DFT results

1. n = 3 Ruddlesden-Popper Ca4Ti3O10, neutral missing oxygen atom (v_O), 8c site (0.07, 0.52, 0.57), under O-rich conditions: r2SCAN unrelaxed E_form 6.59 eV, total magnetic moment change ΔM 0.1 μB